Simulation summary

Cu2HgSnS2Te2 (C2) | PET-OMAD-S (machine-learned potential) | cell volume (16 atoms): 397.5 Å³ | volume per atom: 24.84 Å³
IrRuTi2O8 (Cmm2, no. 35) | SevenNet-0 (machine-learned potential) | unit cell volume (Z = 2): 263.0 Å³